{"formula": "Na8TiAs4", "sg": "Fd-3m", "xc": "r2SCAN", "main component V_zz of the EFG tensor at Ti [×10²¹ V/m²]": 0.00, "main component V_zz of the EFG tensor at As [×10²¹ V/m²]": -3.61, "asymmetry parameter of the electric field gradient at As": 0.00, "magnitude of the As quadrupole coupling constant [MHz]": 27.1, "highest ν_NQR(As) [MHz]": 13.6}
{"formula": "KAlS2", "sg": "C2", "xc": "r2SCAN", "average distance from S to its 2 nearest neighbors [angstrom]": 2.253}
{"formula": "Na2CaPuBr8", "sg": "P2/m", "xc": "r2SCAN+rVV10 shifted to the HSE06 gap", "principal refractive index at 589 nm (34° from a)": 1.82, "refractive index along the b axis at 589 nm": 1.88, "refractive index at 589 nm at 36° to the c axis": 2.12}
{"formula": "wurtzite MnTe", "sg": "P63mc", "case": "-1% biaxial strain in the (10-10) plane", "xc": "SevenNet-0 (machine-learned potential)", "remark": "not the ground state", "E(ε) − E(0) [meV/atom]": 0.706, "average in-plane stress (σ_xx + σ_yy)/2 (tensile > 0) [GPa]": -0.360}
{"formula": "Cs2TeCl4Br2", "sg": "I4/mmm", "xc": "HSE06", "cell length a [angstrom]": 7.773, "cell parameter along the c axis [angstrom]": 10.77, "density ρ [g/cm^3]": 3.546, "mean NN distance [angstrom]": 2.871}
{"formula": "SrLaFeRuO6", "sg": "Pc", "xc": "r2SCAN+U", "hole effective mass at 2° from the c* axis [m_e]": 1.2, "m_h* (2° from a) [m_e]": 18}
{"formula": "Ba3SrSi8", "sg": "R32", "xc": "PBEsol", "Voigt–Reuss–Hill shear modulus [GPa]": 35.65, "Young's modulus E in the Hill approximation [GPa]": 89.08, "highest Gamma-point phonon wavenumber of the calculated cell [cm^-1]": 390.5, "BaSi2–SrSi2 mixing energy (P4332 endmembers as reference) [meV/atom]": -0.295, "ν (Hill average)": 0.249, "polycrystalline longitudinal elastic wave velocity v_l [km/s]": 5.074}
{"formula": "LaCoRuSi2", "sg": "I-4m2", "xc": "HSE06", "calculated bandgap [eV]": 0.00}
{"formula": "Cr2RhWO8", "sg": "Cmmm", "xc": "r2SCAN+U", "main component V_zz of the EFG tensor at W [×10²¹ V/m²]": -13.7, "asymmetry parameter of the electric field gradient at W": 0.57}
{"formula": "CdIn2Se3S", "sg": "P1", "xc": "r2SCAN+rVV10 shifted to the HSE06 gap", "calculated absorption edge offset above E_g [eV]": 0.04, "direct optical absorption onset E_onset at 10 μm⁻¹ [eV]": 3.08, "absorption coefficient at 589 nm from direct transitions [per μm]": 2.0, "maximum theoretical PV efficiency for a 0.5-micrometer-thick absorber (direct absorption only) [%]": 21.5}
{"formula": "SrScAs", "sg": "I4/mmm", "xc": "r2SCAN+rVV10", "main component V_zz of the EFG tensor at Sr [×10²¹ V/m²]": -2.04, "asymmetry parameter of the electric field gradient at Sr": 0.00, "magnitude of the Sr quadrupole coupling constant [MHz]": 15.0, "highest ν_NQR(Sr) [MHz]": 2.50, "main component V_zz of the EFG tensor at Sc [×10²¹ V/m²]": -3.62, "asymmetry parameter of the electric field gradient at Sc": 0.80}
{"formula": "tin sesquioxide", "sg": "R-3", "case": "freestanding sheet, 2 layers", "xc": "sX-LDA", "calculated direct band gap [eV]": 3.374}